Calculated properties

Calculations on rhombohedral BiSbSe2Te in R3m, no. 160 with DFT (PBE) yield a volume of the conventional unit cell (hexagonal axes) of 481.6 Å³ and a number of formula units Z of 3.

With BEEF-vdW, we obtain for tetragonal MgSi3Sr in I-4m2, no. 119 a unit cell volume (Z = 2) of 211.9 Å³.

Calculations on tetragonal Fe2NiPd in I4/mmm, no. 139 with EAM (force field) yield a unit cell volume of 99.76 Å³ and a number of formula units Z of 2.

Calculations on CaAlAs in P3m1 with PET-MAD-S 1.6 (machine-learned potential) yield a volume of the unit cell of 73.05 Å³ and a number of atoms in the cell of 3.

Calculations on orthorhombic CoNbNiSi2Ti in Pmn2_1, no. 31 with DFT (r2SCAN) yield a unit-cell volume of 156.8 Å³ and a number of formula units Z of 2.

With DFT (PBEsol), we obtain for Al2NP in R3m a volume of the conventional unit cell (hexagonal axes) of 179.5 Å³ and a number of atoms in the cell of 12.

Calculations on triclinic C10H8Cl2CuI2N2 in P-1, no. 2 with r²SCAN+D3(BJ) yield a volume of the conventional unit cell of 334.7 Å³ and a number of atoms in the cell of 25.

With DFT (r2SCAN), we obtain for Sc5MgIr4 in P4/mmm a volume of the unit cell (10 atoms) of 178.7 Å³.